DFT results

At the HSE06 level, chalcopyrite BeGeAs2 shows a lattice thermal conductivity along the a axis at 300 K from the Boltzmann transport equation with HSE06 of 50.98 W/(m K), a lattice thermal conductivity κb at 300 K from HSE06 BTE calculations of 50.98 W/(m K), a lattice thermal cond. κ_latt ∥ c (T = 300 K, HSE06, Boltzmann eq.) of 49.99 W/(m K), a Λ50 at 300 K (phonon BTE, HSE06) of 513.6 nm, a directionally averaged lattice thermal conductivity κL of the isotopically pure crystal at 300 K from the HSE06 phonon BTE of 53.54 W/(m K) and a τ_4ph⁻¹/τ_tot⁻¹ for heat-carrying phonons at T = 300 K (HSE06, Boltzmann equation) of 5.8 %.